DFT results

We ran r²SCAN on Sc4MgCu3 (Pmmm) and found that its absorption of a small sphere in water (400 to 700 nm) is 24 μm²/μm³ and its absorption of a small sphere in water (700 to 1350 nm) is 9.1 μm²/μm³. We ran r²SCAN on ScHfGe2 (Amm2) and found that its absorption of a small sphere in water (400 to 700 nm) is 13 μm²/μm³ and its absorption of a small sphere in water (700 to 1350 nm) is 5.3 μm²/μm³.